Simulation summary

* ScK2SbTe4 (space group P2/m, #10): PET-OMAD-S+D3(BJ) (machine-learned potential) conventional cell volume 249.7 Å³, number of formula units Z 1
* NbTa2 (space group I4/mmm, #139): r2SCAN unit cell volume 108.2 Å³, number of formula units Z 2, volume per atom 18.03 Å³
* La2YSbAs (space group Pmc21): PET-MAD-S 1.6 (machine-learned potential) unit cell volume (Z = 2) 295.5 Å³, volume per atom 29.55 Å³
* Sc2SiSe (space group C2/m, #12): SG4 unit-cell volume 157.9 Å³, number of atoms in the cell 8
* SrAc2S2H4 (space group I4/mmm): HSE06 unit cell volume 341.8 Å³, number of atoms in the cell 18
* rhombohedral MnLiO2 (space group R-3m, #166): PET-OMat-S (machine-learned potential) (remark: not the ground state) unit-cell volume (hexagonal axes, 12 atoms) 113.8 Å³
* GeSiO4 (space group P-6m2, #187): PBEsol (remark: doubtful) volume of the conventional unit cell 232.0 Å³, number of formula units Z 2, volume per atom 19.33 Å³
* niningerite (MgS): LDA volume of the conventional unit cell (8 atoms) 135.0 Å³, volume per atom 16.87 Å³
* Bi2SnGa2 (space group I4/mmm, #139): r2SCAN+rVV10 cell volume 257.5 Å³, number of atoms in the cell 10
* HfSrO3 (space group Cmcm, #63): PET-OMAD-S (machine-learned potential) unit-cell volume (40 atoms) 537.2 Å³
* HfMnO3 (space group R-3, #148): PBEsol unit-cell volume (hexagonal axes, 30 atoms) 356.2 Å³
* Cu2AgIn4 (space group R-3m): MACE-MPA-0 (machine-learned potential) unit-cell volume (hexagonal axes, Z = 3) 456.6 Å³
* SnY2Ge2 (space group P4/mbm, #127): r2SCAN volume of the unit cell 232.5 Å³, number of atoms in the cell 10, volume per atom 23.25 Å³
* CdVBiO6 (space group P-1): PBE+U unit-cell volume (18 atoms) 254.0 Å³
* SnZn2SiAs4 (space group I-42m, #121): r2SCAN cell volume (16 atoms) 371.7 Å³
* NaClF (space group I4/mmm): r2SCAN cell volume 203.4 Å³, number of formula units Z 4
* BaSeF (space group C2/m, #12): r2SCAN+rVV10 volume of the unit cell (12 atoms) 289.3 Å³, volume per atom 24.11 Å³
* MnLiKCl6 (space group P312, #149): PBEsol volume of the unit cell 230.5 Å³, number of formula units Z 1, volume per atom 25.61 Å³
* AgPd (space group C2/m, #12): r2SCAN unit cell volume 128.0 Å³, number of formula units Z 4
* Sb2AsTe (space group R-3m, #166): HSE06 conventional cell volume (hexagonal axes, Z = 3) 326.4 Å³
* InAlN2 (space group Cmmm, #65): PET-MAD-S 1.6 (machine-learned potential) unit cell volume 213.1 Å³, number of formula units Z 4
* TiAl2 (space group I41/amd): EAM (force field) volume of the unit cell 398.5 Å³, number of atoms in the cell 24, volume per atom 16.60 Å³
* AlInSc2N4 (space group P4mm, #99): PBEsol unit cell volume 87.50 Å³, number of formula units Z 1
* Mn3TiN3 (space group Pmmm): r2SCAN unit-cell volume 70.42 Å³, number of formula units Z 1